First-principles data

| crystal | symmetry | system | functional | remark | result |
|---|---|---|---|---|---|
| CeNiP | P63/mmc | - | r²SCAN | - | bare conduction-electron plasma energy E_p 1.25 eV; smallest principal Drude plasma energy ħω_p 0.77 eV; first (lowest) plasmon energy 15.82 eV; fraction of incident sunlight absorbed by an opaque specimen 52 %; luminous transmittance of a 10 nm thick film 29 %; hyperbolic spectral bandwidth Δ(ħω) 0.00 eV |
| TiZrCa2Si2O10 | P-1 | F(O) defect, atomic position 2i: 0.39, 0.24, 0.57 | r2SCAN with HSE06 band edges | further charges may be stable | ZPL position for hole capture by a center of charge 0 3.80 eV; Franck–Condon shift for hole capture at charge 0 1.07 eV; average vibrational quantum for hole capture by a center of charge 0 85 meV; lower limit on the Huang–Rhys factor for hole capture by a center of charge 0 12.6; classical nonradiative hole-trapping barrier (defect charge 0 before capture) 1.74 eV; emission maximum assuming radiative hole capture by a center of charge 0 2.73 eV |
| NH4TlCl4 | I41/a | - | r2SCAN+rVV10 | - | K/μ 3.05; v_l 2.72 km s⁻¹; S-wave velocity V_S 1.30 km s⁻¹; mean sound velocity v_m 1.46 km s⁻¹; θ_Debye 165 K; κ_ph,min 0.42 W/mK |
| CuTlTe2 | I-42d | - | HISS | - | cell volume per atom 31 Å^3/atom |
| orthorhombic Ag3Sn (100) grown on cubic SrO (100) | - | - | r2SCAN+rVV10 | - | shortest nearest-neighbor distance across the interface 2.13 Å; interfacial dipole 1.81 eV |
| C32H22CuF2N6S4 | C2/m | - | r2SCAN+rVV10 | - | b-axis hole effective mass 22 m_0 |
| CuPd5Ir2Mn4 | P4/mmm | - | r²SCAN | - | cell volume per atom 14 Å^3/atom |
| Pb2AgRbBr6 | R3 | - | HSE06 | - | calculated smallest direct gap 3.46 eV; calculated E_g^SOC 2.32 eV; calculated E_g^dir (with SOC) 2.38 eV |
| monoclinic Ga2O3 | - | Ca(Ga)–V(Ga) center | HSE06 | Ca_Ga–v_Ga(+3) can rearrange into a lower defect; the host may rearrange around Ca_Ga–v_Ga(+3); Ca_Ga–v_Ga can rearrange into a lower defect | metastable (+3/+2) level relative to the valence band maximum 0.53 eV; metastable (+3/+2) level's depth below the conduction band minimum 3.65 eV |
| NbInO4 | P2/c | Na(In) defect, on 1 of 4 sublattice sites | PBEsol | - | net μ_spin per cell 2 Bohr magnetons; maximum local spin moment 0.225 Bohr magnetons |
| Ca2CuAuP2 | P-6m2 | - | r²SCAN | - | electronic DOS at the Fermi energy 0.097 per eV per atom |
| IrTm3 | Pnma | - | r²SCAN | - | intraband plasma frequency 2.07 eV; Fermi velocity v_F (rms) 2.36 ×10⁵ m/s; product of electrical resistivity ρ and carrier mean free path λ 29.8 ×10⁻¹⁶ Ω m²; lowest Drude plasma frequency 1.97 eV; maximum Drude plasma frequency 2.18 eV; ρλ along the most favorable axis 29.0 ×10⁻¹⁶ Ω m² |
| RuLaF6 | Fm-3m | - | r²SCAN | - | cell volume per atom 20 Å^3/atom |
| Nb2ZrO7 | P212121 | - | r2SCAN+rVV10 | - | magnetic moment 0.0 μ_B/atom |
| HgNaFrF6 | P312 | - | r2SCAN shifted to the HSE06 gap | - | calculated energy difference ΔE (absorption onset minus band gap) 0.01 eV; optical absorption edge at 10 μm⁻¹ (direct transitions only) 2.67 eV; α_direct at λ = 589 nm 0.00 per μm; theoretical maximum power conversion efficiency of a 0.5 μm thick solar cell from direct absorption 5.8 % |
| Mn2Co2Al7 | C2/m | - | r²SCAN | - | elastic tensor component C46 11.0 GPa |
| MgPdCuAg | F-43m | - | r²SCAN | - | interband part of Im ε(ω) at a photon energy of 0.5 eV 23; interband part of Im ε(ω) at a photon energy of 0.75 eV 6.5; interband part of Im ε(ω) at a photon energy of 1 eV 2.8; interband part of Im ε(ω) at a photon energy of 1.25 eV 1.7; interband part of Im ε(ω) at a photon energy of 1.5 eV 1.4; interband part of Im ε(ω) at a photon energy of 2 eV 5.8 |
| C13H13ClN2O | P-1 | - | r2SCAN+rVV10 | - | avg. Bader vol. (C) 10.0 Å³; avg. Bader vol. (H) 4.8 Å³; avg. Bader vol. (O) 20.1 Å³; avg. Bader vol. (N) 13.6 Å³; avg. Bader vol. (Cl) 33.0 Å³ |
| Ti8NbMo2 | C2/m | - | r²SCAN | - | intraband plasma frequency 2.38 eV; Fermi velocity v_F (rms) 1.64 ×10⁵ m/s; product of electrical resistivity ρ and carrier mean free path λ 16.1 ×10⁻¹⁶ Ω m²; lowest Drude plasma frequency 2.24 eV; maximum Drude plasma frequency 2.63 eV; ρλ along the most favorable axis 13.7 ×10⁻¹⁶ Ω m² |
| BiIn2Se | I41/amd | - | r2SCAN+rVV10 | - | current spin polarization P (majority minus minority) 0.00 %; root mean square Fermi velocity 9.58 10⁵ m/s; ħω_p (minimum over directions) 4.72 eV; ρλ product 19.6 10⁻¹⁶ Ω m²; product of bulk resistivity and mean free path along the most favourable axis 18.0 10⁻¹⁶ Ω m²; resistivity × electron MFP, worst axis 23.9 10⁻¹⁶ Ω m² |
| PbSb2O6-type CaSb2O6 | - | - | r²SCAN | - | maximum directional lattice thermal conductivity at 300 K from the Boltzmann transport equation with r2SCAN 16.60 W/mK |
| cinnabar (HgS) | P3221 | hole-type charge carriers | HSE06 with spin–orbit coupling | - | thermoelectric power (TEP) at 300 K with doping of 1e+18 per cubic centimetre 628 uV/K; thermoelectric power (TEP) at 300 K with doping of 1e+19 per cubic centimetre 430 uV/K; thermoelectric power (TEP) at 300 K with doping of 1e+20 per cubic centimetre 239 uV/K; thermoelectric power (TEP) at 300 K with doping of 1e+21 per cubic centimetre 80 uV/K |
| Pt3Co2 | I4/mmm | - | r²SCAN | - | Co 3d contribution to N(E_F) in states per eV per Co atom 0.97; Pt 5d contribution to N(E_F) in states per eV per Pt atom 0.35 |
| yavapaiite-type BaSnP2O8 | - | N(O) defect, 8j, frac. coords. 0.02 0.26 0.31 | HSE06 | - | (0/-1) level relative to the valence band maximum 2.61 eV; (0/-1) level's depth below the conduction band minimum 3.33 eV |
| MgBa2SbO6 | Fm-3m | - | r²SCAN | - | saturation magnetisation μ_0M_s 0.085 T; degree of spin polarisation at the Fermi energy -99 % |
| In2Sr3O6(001) | I4/mmm | - | r²SCAN | - | surface formation energy 0.9 J m-2 |
| Al5Zn2 | C2/c | - | r²SCAN | - | formation enthalpy 0.1 eV per atom |
| HfAg6F12 | R-3 | - | r²SCAN | - | electric field gradient (EFG) V_zz at silver nuclei 2.65 ×10²¹ V/m²; Ag quadrupolar asymmetry parameter η_Q 0.40; electric field gradient (EFG) V_zz at hafnium nuclei 5.15 ×10²¹ V/m²; Hf quadrupolar asymmetry parameter η_Q 0.00; modulus of the hafnium nuclear quadrupole coupling e²Qq/h 420 MHz; highest ν_NQR(Hf) 90.0 MHz |
| Sc6BS5 | C2/m | - | r²SCAN | - | elastic tensor component C46 15.7 GPa |
| I41/amd TiO2(112) on P-4m2 Si3Ge(110) [diamond structure (100)] | - | - | r2SCAN+rVV10 | - | shortest nearest-neighbor distance across the interface 1.71 Å; interfacial dipole 0.396 eV |
| FeAgI4 | I-4 | - | revM06 | not the ground state; doubtful | calculated largest eigenvalue gap in the neighborhood of the Fermi level 3.527 eV; calculated energy gap between occupied and unoccupied states 3.527 eV |
| SnNb5 | C2/m | Al(Sn) defect, on 1 of 4 sublattice sites | vdW-DF2 | - | N(E) within ~0.4 eV of E_F 0.959 states/eV per atom |